Calculated properties

Compound  Symmetry  Functional  Cell volume V [Å³]  Number of formula units Z
BeCd3Te4  P-43m  PBEsol  246.2  1